Simulation summary

formula	space group	case	method	remark	result
PbTiO$_{3}$ (100) [P4mm] on top of BaMoO$_{4}$ (001) [I4$_{1}$/a]	-	-	r²SCAN+rVV10 with HSE06 band edges	-	valence offset (film less substrate) 2.40 eV; conduction offset (film less substrate) -0.264 eV
AgCo$_{2}$La$_{5}$	I4/mcm	-	r2SCAN	metallic, and in good metals electrons carry most of the heat	bulk over shear modulus 6.74; longitudinal sound speed 2.54 km/s; transverse sound speed 0.89 km/s; mean sound speed 1.01 km/s; Debye temperature 100 K; minimum lattice thermal conductivity 0.26 W/(m K)
SnNbFe$_{2}$	Fm$\bar{3}$m	-	r2SCAN	-	interband ε2 (0.5 eV) 32; interband ε2 (0.75 eV) 24; interband ε2 (1 eV) 26; interband ε2 (1.25 eV) 25; interband ε2 (1.5 eV) 30; interband ε2 (2 eV) 18
CrTaTe4	C2/m, no. 12	-	r²SCAN+rVV10	-	electrons per atom (filled shells, Te 5p) 4.3; band centre from the Fermi level (filled shells, Te 5p) -3.02 eV
Ta2WTe6	C2/m	-	r²SCAN+rVV10	-	electrons per atom (filled shells, Te 5p) 4.2; band centre from the Fermi level (filled shells, Te 5p) -3.19 eV
In$_{4}$Rh$_{2}$Sc$_{3}$	P$\bar{6}$	Ga incorporated on the In sublattice (12-fold site), 1 out of 12	PBEsol	-	substitution energy -0.32 eV
Ce2CoGe	P21/m, no. 11	-	r2SCAN	-	quadrupole coupling size (Ge) 12.8 MHz; highest NQR line (Ge) 2.14 MHz
Ba7Sr4Ca	C2/m	(310) surface, ending in Ba7Sr4Ca over Ba7Sr4Ca	r2SCAN	-	work function 2.50 eV
zinc-blende GaAs	F-43m	N on As's site next to Se on As's site	HSE06	-	binding energy (positive if they attract) (N_As(0) + Se_As(+1) → N_As–Se_As(+1)) 0.03 eV
Cu$_{4}$RuNb	F$\bar{4}$3m	-	BLYP	-	density of states within about 0.2 eV of the Fermi level 0.688 states/eV per atom
CrEu$_{6}$Si$_{2}$S$_{14}$	P3	151Eu Mössbauer spectrum	r2SCAN	-	mean isomer shift against EuF3 -5.1 mm/s
elpasolite GaNaRb$_{2}$F$_{6}$	-	-	r2SCAN	-	formation energy -3.09 eV/atom
CuNi2Te2	Pmm2	(001) surface, no spin	r²SCAN+rVV10	-	surface energy 0.52 J/m2
AgBiZrS4	Imma	-	r2SCAN	-	formation energy -0.97 eV/atom
GaCu$_{6}$O$_{8}$Br	Fm$\bar{3}$m	-	r2SCAN	-	mean Bader charge (Cu) 1.20 e; mean Bader charge (Ga) 1.97 e; mean Bader charge (Br) -0.69 e; mean Bader charge (O) -1.06 e
TiZrSb	P4/nmm	121Sb Mössbauer spectrum	r2SCAN	-	isomer shift against InSb (Sb) 2.50 mm/s; quadrupole coupling (Sb) -0.17 mm/s; field gradient Vzz (Sb) 0.39 ×10²¹ V/m²; field gradient's asymmetry (Sb) 0.61
Ni$_{4}$MnEr	F$\bar{4}$3m	-	r2SCAN	-	states at the Fermi level 0.82 per eV per atom
Sn$_{2}$Cd$_{3}$Rb$_{2}$S$_{8}$	P$\bar{1}$	-	r²SCAN+rVV10	-	energy above hull 64 meV/atom; cohesive energy 3.29 eV/atom; density 4.01 g/cm³; formation energy with spin-orbit coupling -0.811 eV/atom
PtNi$_{2}$Hf$_{2}$	P4/mbm	-	r2SCAN	-	bulk modulus 190 GPa
Pd$_{6}$Te	R$\bar{3}$m	-	r2SCAN	-	states at Fermi level with spin-orbit coupling 0.68 per eV per atom
Pb$_{3}$Po$_{2}$At$_{2}$	C2/m	-	r²SCAN+rVV10	-	energy above hull 23 meV/atom; density 8.58 g/cm³; formation energy with spin-orbit coupling -0.283 eV/atom; states at Fermi level with spin-orbit coupling 0.002 per eV per atom
CrGaMn$_{2}$O$_{6}$	P1	-	r²SCAN+U	-	mean spins with what they induce (Cr) 3 μB
Ag$_{3}$Te	C2/m	neutral Te interstitial, periodic cell with 32 atoms	vdW-DF2	-	density of states within about 0.4 eV of the Fermi level 0.274 states/eV per atom
AgBaTeF	P4/nmm	Te antisite on the F site	r²SCAN+rVV10 with HSE06 band edges	further charges may be stable	unpaired electrons (charge +1) 0.00; unpaired electrons (charge 0) 1; unpaired electrons (charge -1) 0.00